Computed values

r2SCAN with HSE06 band edges predicts that Ni on Lu's site in LuY3O6 in C2 (site 2a at 0 0 0) (remark: further charges may be stable) has a zero phonon line (electron capture at charge 0) of 3.74 eV, a relaxation energy (electron capture at charge 0) of 0.83 eV, a mean phonon energy (electron capture at charge 0) of 63 meV, a lower bound on the Huang Rhys factor (electron capture at charge 0) of 13.2, a classical barrier to nonradiative capture (electron capture at charge 0) of 2.57 eV and an emission peak if radiative (electron capture at charge 0) of 2.92 eV.
r2SCAN with HSE06 band edges gives interstitial O in GaAlO3 in R32 (remark: further charges may be stable) a zero phonon line (hole capture at charge -2) of 3.43 eV, a relaxation energy (hole capture at charge -2) of 1.77 eV, a mean phonon energy (hole capture at charge -2) of 42 meV, a lower bound on the Huang Rhys factor (hole capture at charge -2) of 41.9, a classical barrier to nonradiative capture (hole capture at charge -2) of 0.39 eV and an emission peak if radiative (hole capture at charge -2) of 1.67 eV.
r2SCAN with HSE06 band edges predicts that a sulfur vacancy in monoclinic Cu2SiS3 in Cc (position 4a, x/a = 0.37, y/b = 0.42, z/c = 0.12) (remark: further charges may be stable) has a zero phonon line (hole capture at charge -1) of 1.77 eV, a relaxation energy (hole capture at charge -1) of 0.27 eV, a mean phonon energy (hole capture at charge -1) of 28 meV, a lower bound on the Huang Rhys factor (hole capture at charge -1) of 9.5, a classical barrier to nonradiative capture (hole capture at charge -1) of 2.08 eV and an emission peak if radiative (hole capture at charge -1) of 1.50 eV.
r2SCAN with HSE06 band edges gives interstitial oxygen in α-Li3BO3 (remark: further charges may be stable) a zero phonon line (electron capture at charge 0) of 4.02 eV and a relaxation energy (electron capture at charge 0) of 4.66 eV.
r2SCAN with HSE06 band edges predicts that interstitial oxygen in sanmartinite (ZnWO4) (remark: further charges may be stable) has a zero phonon line (hole capture at charge -2) of 2.94 eV, a relaxation energy (hole capture at charge -2) of 1.19 eV, a mean phonon energy (hole capture at charge -2) of 48 meV, a lower bound on the Huang Rhys factor (hole capture at charge -2) of 24.9, a classical barrier to nonradiative capture (hole capture at charge -2) of 0.65 eV and an emission peak if radiative (hole capture at charge -2) of 1.76 eV.
r2SCAN with HSE06 band edges predicts that magnesium replacing gallium in orthorhombic perovskite YGaO3 has a zero phonon line (electron capture at charge 0) of 4.95 eV, a relaxation energy (electron capture at charge 0) of 1.10 eV, a mean phonon energy (electron capture at charge 0) of 55 meV, a lower bound on the Huang Rhys factor (electron capture at charge 0) of 19.8, a classical barrier to nonradiative capture (electron capture at charge 0) of 3.38 eV and an emission peak if radiative (electron capture at charge 0) of 3.85 eV.
r2SCAN+rVV10 with HSE06 band edges predicts that oxygen replacing arsenic in SrMg2As2 in P-3m1 has a zero phonon line (hole capture at charge 0) of 1.49 eV, a relaxation energy (hole capture at charge 0) of 0.40 eV, a mean phonon energy (hole capture at charge 0) of 36 meV, a lower bound on the Huang Rhys factor (hole capture at charge 0) of 11.2, a classical barrier to nonradiative capture (hole capture at charge 0) of 0.74 eV and an emission peak if radiative (hole capture at charge 0) of 1.09 eV.
r2SCAN with HSE06 band edges gives fluorine replacing oxygen in SrV2O6 in C2/m (Wyckoff position 4i (0.32, 0, 0.85)) (remark: The perfect crystal gains by a distortion that a defect or a carrier set off in another calculation, so it is probably unstable at 0 K, and these numbers are for the undistorted form) a zero phonon line (hole capture at charge 0) of 2.48 eV, a relaxation energy (hole capture at charge 0) of 0.58 eV, a mean phonon energy (hole capture at charge 0) of 84 meV, a classical barrier to nonradiative capture (hole capture at charge 0) of 1.55 eV, an emission peak if radiative (hole capture at charge 0) of 1.90 eV and an emission width at 300 K (hole capture at charge 0) of 0.54 eV.
r2SCAN with HSE06 band edges predicts that an interstitial copper atom in fluorite-type BaF2 has a zero phonon line (electron capture at charge +2) of 5.73 eV, a relaxation energy (electron capture at charge +2) of 2.07 eV, a mean phonon energy (electron capture at charge +2) of 47 meV, a lower bound on the Huang Rhys factor (electron capture at charge +2) of 43.7, a classical barrier to nonradiative capture (electron capture at charge +2) of 1.62 eV and an emission peak if radiative (electron capture at charge +2) of 3.66 eV.
r2SCAN with HSE06 band edges predicts that interstitial nitrogen in Li3AlN2 in Ia-3 has a zero phonon line (electron capture at charge 0) of 1.35 eV, a relaxation energy (electron capture at charge 0) of 0.63 eV, a mean phonon energy (electron capture at charge 0) of 105 meV, a lower bound on the Huang Rhys factor (electron capture at charge 0) of 6.0, a classical barrier to nonradiative capture (electron capture at charge 0) of 0.21 eV and an emission peak if radiative (electron capture at charge 0) of 0.72 eV.
r2SCAN with HSE06 band edges predicts that an interstitial hydrogen atom in SrAu2O4 in I41/a has a zero phonon line (hole capture at charge 0) of 2.40 eV, a relaxation energy (hole capture at charge 0) of 0.30 eV, a mean phonon energy (hole capture at charge 0) of 60 meV, a lower bound on the Huang Rhys factor (hole capture at charge 0) of 5.0, a classical barrier to nonradiative capture (hole capture at charge 0) of 3.72 eV and an emission peak if radiative (hole capture at charge 0) of 2.10 eV.
r2SCAN with HSE06 band edges predicts that carbon replacing oxygen in Mg3TeO6 in R-3 (18f (0.03, 0.2, 0.4)) (remark: further charges may be stable) has a zero phonon line (electron capture at charge +2) of 2.59 eV and a classical barrier to nonradiative capture (electron capture at charge +2) of 0.01 eV.
r2SCAN with HSE06 band edges gives chlorine replacing oxygen in pyrite-type ZnO2 a zero phonon line (electron capture at charge 0) of 2.94 eV, a relaxation energy (electron capture at charge 0) of 1.42 eV, a mean phonon energy (electron capture at charge 0) of 43 meV, a lower bound on the Huang Rhys factor (electron capture at charge 0) of 32.9, a classical barrier to nonradiative capture (electron capture at charge 0) of 0.41 eV and an emission peak if radiative (electron capture at charge 0) of 1.52 eV.
r2SCAN+rVV10 with HSE06 band edges gives a fluorine-on-bismuth antisite defect in Ca2BiF in P21/c (remark: further charges may be stable) a zero phonon line (electron capture at charge +2) of 1.00 eV, a relaxation energy (electron capture at charge +2) of 0.38 eV, a mean phonon energy (electron capture at charge +2) of 24 meV, a lower bound on the Huang Rhys factor (electron capture at charge +2) of 15.7, a classical barrier to nonradiative capture (electron capture at charge +2) of 0.25 eV and an emission peak if radiative (electron capture at charge +2) of 0.62 eV.
r2SCAN with HSE06 band edges gives interstitial calcium in Ca2ZrO4 in Pbam (remark: further charges may be stable) a zero phonon line (hole capture at charge +1) of 4.60 eV, a relaxation energy (hole capture at charge +1) of 0.89 eV, a mean phonon energy (hole capture at charge +1) of 64 meV, a lower bound on the Huang Rhys factor (hole capture at charge +1) of 13.9 and an emission peak if radiative (hole capture at charge +1) of 3.71 eV.
r2SCAN+rVV10 with HSE06 band edges predicts that a selenium-on-tungsten antisite defect in W7MoSe16 in P-6m2 (3k position, fractional coordinates 0.83, 0.17, 0.5) has a zero phonon line (hole capture at charge -1) of 0.81 eV, a relaxation energy (hole capture at charge -1) of 0.03 eV, an emission peak if radiative (hole capture at charge -1) of 0.78 eV and an emission width at 300 K (hole capture at charge -1) of 0.10 eV.
r2SCAN with HSE06 band edges predicts that aluminum replacing germanium in BaGe2O5 in Cmce (8f (0, 0.17, 0.82)) (remark: further charges may be stable) has a zero phonon line (electron capture at charge 0) of 2.39 eV, a relaxation energy (electron capture at charge 0) of 1.40 eV, a mean phonon energy (electron capture at charge 0) of 58 meV, a lower bound on the Huang Rhys factor (electron capture at charge 0) of 24.3 and an emission peak if radiative (electron capture at charge 0) of 0.99 eV.
r2SCAN with HSE06 band edges gives Nd on Cu's site in CuGa2AsS2 in I-4m2 (remark: further charges may be stable) a zero phonon line (hole capture at charge 0) of 0.95 eV, a relaxation energy (hole capture at charge 0) of 0.62 eV, a mean phonon energy (hole capture at charge 0) of 22 meV, a lower bound on the Huang Rhys factor (hole capture at charge 0) of 28.6 and a classical barrier to nonradiative capture (hole capture at charge 0) of 0.04 eV.
r2SCAN with HSE06 band edges gives a bismuth-on-scandium antisite defect in BiScO3 in C2/c (Wyckoff position 4c at (0.25, 0.25, 0)) (remark: further charges may be stable) a zero phonon line (hole capture at charge +1) of 2.02 eV, a relaxation energy (hole capture at charge +1) of 1.13 eV, a mean phonon energy (hole capture at charge +1) of 50 meV and an emission width at 300 K (hole capture at charge +1) of 0.65 eV.
r2SCAN+rVV10 with HSE06 band edges gives fluorine replacing oxygen in Zn(NH3)CO3 in Pna21 (position 4a, x/a = 0.22, y/b = 0.97, z/c = 0.17) a zero phonon line (electron capture at charge 0) of 3.09 eV, a relaxation energy (electron capture at charge 0) of 2.15 eV, a mean phonon energy (electron capture at charge 0) of 80 meV and a classical barrier to nonradiative capture (electron capture at charge 0) of 0.10 eV.
r2SCAN+rVV10 with HSE06 band edges gives carbon replacing arsenic in BaCaMgAsP in Cmc21 a zero phonon line (hole capture at charge -1) of 0.82 eV, a relaxation energy (hole capture at charge -1) of 0.34 eV, a mean phonon energy (hole capture at charge -1) of 28 meV, a lower bound on the Huang Rhys factor (hole capture at charge -1) of 12.0, a classical barrier to nonradiative capture (hole capture at charge -1) of 0.17 eV and an emission peak if radiative (hole capture at charge -1) of 0.48 eV.
r2SCAN with HSE06 band edges gives interstitial O in Y3Ga5O12 in Ia-3d (remark: further charges may be stable) a zero phonon line (hole capture at charge -2) of 3.34 eV, a relaxation energy (hole capture at charge -2) of 1.62 eV, a mean phonon energy (hole capture at charge -2) of 34 meV, a lower bound on the Huang Rhys factor (hole capture at charge -2) of 47.5, a classical barrier to nonradiative capture (hole capture at charge -2) of 0.46 eV and an emission peak if radiative (hole capture at charge -2) of 1.72 eV.
r2SCAN with HSE06 band edges predicts that a samarium-on-lead antisite defect in Pb2SmAl3O8 in Pn-3m (remark: further charges may be stable; The perfect crystal gains by a distortion that a defect or a carrier set off in another calculation, so it is probably unstable at 0 K, and these numbers are for the undistorted form) has a zero phonon line (hole capture at charge 0) of 3.47 eV, a relaxation energy (hole capture at charge 0) of 1.21 eV, a mean phonon energy (hole capture at charge 0) of 34 meV, a lower bound on the Huang Rhys factor (hole capture at charge 0) of 35.2, a classical barrier to nonradiative capture (hole capture at charge 0) of 1.06 eV and an emission peak if radiative (hole capture at charge 0) of 2.26 eV.
r2SCAN with HSE06 band edges predicts that a nitrogen-on-zinc antisite defect in wurtsalt ZnZrN2 has a zero phonon line (hole capture at charge +2) of 1.72 eV, a relaxation energy (hole capture at charge +2) of 1.36 eV, a mean phonon energy (hole capture at charge +2) of 66 meV and a lower bound on the Huang Rhys factor (hole capture at charge +2) of 20.5.